First-principles data

| Formula | Symmetry | Theory | Result |
|---|---|---|---|
| Ba<sub>2</sub>Sc<sub>2</sub>Se<sub>5</sub> | No. 2 | r2SCAN | volume of the conventional unit cell 1046 Å³; number of atoms in the cell 36; volume per atom 29.05 Å³ |
| FeRuP4 | P21/c | r2SCAN | volume of the conventional unit cell (12 atoms) 163.7 Å³ |
| V<sub>2</sub>CrIr<sub>9</sub> | No. 123 | PBEsol | volume of the conventional unit cell (12 atoms) 163.1 Å³ |
| Hf<sub>2</sub>SnO<sub>6</sub> | No. 136 | HSE06 | volume of the conventional unit cell 223.6 Å³; number of atoms in the cell 18 |
| LiMgNiZn<sub>3</sub> | No. 160 | HSE06 | volume of the conventional unit cell (hexagonal axes) 272.2 Å³; number of formula units Z 3; volume per atom 15.12 Å³ |
| Lu2Sn2O7 | Fd-3m | r2SCAN | volume of the conventional unit cell 1097 Å³; number of atoms in the cell 88 |
| ZrSiC2 | R3m | r2SCAN | volume of the conventional unit cell (hexagonal axes, Z = 6) 320.0 Å³ |
| Sr2CaFe3Si6 | C2/m | vdW-DF3-opt2 | volume of the conventional unit cell (Z = 2) 432.6 Å³ |
| ZnCd<sub>5</sub>Se<sub>6</sub> | No. 5 | PET-OMat-S (machine-learned potential) | volume of the conventional unit cell (Z = 2) 613.9 Å³; volume per atom 25.58 Å³ |
| SrCaO<sub>2</sub> | No. 194 | r2SCAN | volume of the conventional unit cell 122.1 Å³; number of formula units Z 2 |
| CuAlTe2 | I-42d | PET-OMAD-S (machine-learned potential) | volume of the conventional unit cell (16 atoms) 431.6 Å³ |
| SrTiNiAs<sub>2</sub> | No. 119 | MACE-MPA-0 (machine-learned potential) | volume of the conventional unit cell (10 atoms) 205.7 Å³ |
| AcRe<sub>2</sub>O<sub>8</sub>Br | No. 12 | r2SCAN | volume of the conventional unit cell (24 atoms) 537.1 Å³; volume per atom 22.38 Å³ |
| Ge2Sn2S2TeSe | Pmm2 | MACE-MPA-0 (machine-learned potential) | volume of the conventional unit cell (16 atoms) 421.7 Å³ |
| Y<sub>2</sub>NbIr<sub>4</sub>Ge<sub>3</sub> | No. 115 | r2SCAN | volume of the conventional unit cell (10 atoms) 181.2 Å³ |
| Nb1 Si4 Ti2 W1 | Pmm2 | r2SCAN | volume of the conventional unit cell 121.0 Å³; number of atoms in the cell 8; volume per atom 15.12 Å³ |
| beta-silicon nitride | - | PBEsol | volume of the conventional unit cell 146.7 Å³; number of formula units Z 2 |
| Mg<sub>4</sub>Sb<sub>2</sub>O<sub>9</sub> | No. 165 | r2SCAN | volume of the conventional unit cell 323.1 Å³; number of formula units Z 2; volume per atom 10.77 Å³ |
| CaZn<sub>2</sub>O<sub>3</sub> | No. 139 | r2SCAN | volume of the conventional unit cell (12 atoms) 134.7 Å³; volume per atom 11.22 Å³ |
| InGa<sub>5</sub>N<sub>6</sub> | No. 31 | HSE06 | volume of the conventional unit cell 287.3 Å³; number of atoms in the cell 24 |
| Er1 Ru2 Si2 | I4/mmm | CHGNet 0.3.0 (machine-learned potential) | volume of the conventional unit cell 165.3 Å³; number of formula units Z 2; volume per atom 16.53 Å³ |
| pyrochlore neodymium hafnate | - | PET-OMat-S+D3(BJ) (machine-learned potential) | volume of the conventional unit cell 1209 Å³; number of atoms in the cell 88 |
| La<sub>2</sub>BiO<sub>2</sub> | No. 63 | r2SCAN | volume of the conventional unit cell (Z = 8) 947.6 Å³ |
| double perovskite LiBa2ReO6 | Fm-3m | LDA | volume of the conventional unit cell (Z = 4) 506.0 Å³ |
| YLuSi<sub>2</sub>O<sub>7</sub> | No. 5 | MACE-MPA-0+D3(BJ) (machine-learned potential) | volume of the conventional unit cell (Z = 2) 282.4 Å³ |
| ZrTi4Mn | C2/m | r2SCAN | volume of the conventional unit cell (12 atoms) 201.8 Å³; volume per atom 16.82 Å³ |
| LaRuGe | No. 129 | MACE-MPA-0 (machine-learned potential) | volume of the conventional unit cell (6 atoms) 134.5 Å³; volume per atom 22.42 Å³ |
| bismuth monotelluride (BiTe) | No. 194 | LDA | volume of the conventional unit cell (4 atoms) 155.7 Å³ |
| TaNb<sub>2</sub>N | No. 65 | AM05 | volume of the conventional unit cell 117.5 Å³; number of atoms in the cell 8 |
| Pb<sub>3</sub>Si<sub>3</sub>N<sub>8</sub> | No. 146 | PBE+D3 | volume of the conventional unit cell (hexagonal axes) 557.8 Å³; number of atoms in the cell 42 |
| NaLiS | No. 216 | PBEsol | volume of the conventional unit cell (12 atoms) 233.1 Å³; volume per atom 19.42 Å³ |
| KNaTeBr<sub>4</sub>Cl<sub>2</sub> | No. 5 | PBEsol | volume of the conventional unit cell (18 atoms) 618.1 Å³; volume per atom 34.34 Å³ |